Computed values

CuPt-ordered GaAs0.5Sb0.5 / PET-MAD-S 1.6 (machine-learned potential) / cell volume (hexagonal axes, 12 atoms) 310.1 Å³
Rb4AsTe4 (P3) / r2SCAN+rVV10 / cell volume (Z = 2) 741.6 Å³
alpha-quartz GeO2 (P3121) / rigid-ion Morse (force field) / cell volume (Z = 3) 149.6 Å³ / volume per atom 16.62 Å³
MoCuAl4 (R-3m) / PET-MAD-S 1.6 (machine-learned potential) / cell volume (hexagonal axes, Z = 3) 302.6 Å³
ordered CaGa2Sn0.25Ge0.75 (I4/mmm) / PET-MAD-S 1.6 (machine-learned potential) / cell volume (32 atoms) 656.1 Å³ / volume per atom 20.50 Å³
NiPt2Fe (P4/mmm) / DFT (PBE) / cell volume 54.77 Å³ / number of formula units Z 1
AlTa2 (P6_3/mmc) / EAM (force field) / cell volume (6 atoms) 106.7 Å³
BiSeCl (Pnma) / SevenNet-0 (machine-learned potential) / cell volume 432.6 Å³ / number of formula units Z 4 / volume per atom 36.05 Å³
TaZr2Si2 (P4/mbm) / mBEEF / cell volume 173.0 Å³ / number of atoms in the cell 10 / volume per atom 17.30 Å³
orthorhombic NiTiSi / r2SCAN meta-GGA / cell volume 155.5 Å³ / number of atoms in the cell 12
SbBr2Cl9 (P-1) / r2SCAN+rVV10 / cell volume 342.5 Å³ / number of formula units Z 1
AlGaAs2 (R-3m) / PET-OMat-S (machine-learned potential) / cell volume (hexagonal axes) 230.9 Å³ / number of formula units Z 3
PbSi7 (I-42m) / DFT (PBE) / cell volume (Z = 2) 359.0 Å³
ReW4Si10 (I4/mmm) / r2SCAN meta-GGA / cell volume 400.2 Å³ / number of formula units Z 2 / volume per atom 13.34 Å³
PaSc3Rb4Se8 (R-3m) / r2SCAN+rVV10 / cell volume (hexagonal axes, Z = 3) 1352 Å³ / volume per atom 28.16 Å³
NaAlPb2O6 (R3) / MACE-MPA-0 (machine-learned potential) / cell volume (hexagonal axes, Z = 3) 384.4 Å³
CuCo (Pm-3m) / WC / cell volume (2 atoms) 21.94 Å³ / volume per atom 10.97 Å³
SnCuPd4Sc2 (R-3m) / r2SCAN meta-GGA / cell volume (hexagonal axes, 24 atoms) 393.8 Å³
NiCuAg8 (Cmmm) / HSE06 hybrid DFT / cell volume (20 atoms) 327.4 Å³ / volume per atom 16.37 Å³
Mn12As3PTe6 (Cm) / r2SCAN+rVV10 / cell volume (44 atoms) 1058 Å³
TiTaO4 (P-4m2) / MACE-MPA-0 (machine-learned potential) / cell volume 63.23 Å³ / number of formula units Z 1
CrZrN2 (P4/mmm) / r2SCAN meta-GGA / cell volume 43.68 Å³ / number of atoms in the cell 4
In3BN2As2 (Pmm2) / OFR2 / cell volume (8 atoms) 141.9 Å³ / volume per atom 17.73 Å³
ordered Mg0.4Cd0.2Zn0.4Te (I-4m2) / r2SCAN meta-GGA / cell volume (20 atoms) 638.5 Å³